Computed values

ZrY5P6 (C2/m) by r²SCAN -> formation energy per atom -1.81 eV atom⁻¹